First-principles data

Q: What does TPSS give for Rb3K2LiBi2 in No. 166?
A: The unit-cell volume (hexagonal axes) is 1035 Å³ and the number of atoms in the cell is 24.

Q: What does DFT (PBEsol) give for In2Ga2SbBi3 in Pm?
A: The conventional cell volume (8 atoms) is 216.4 Å³.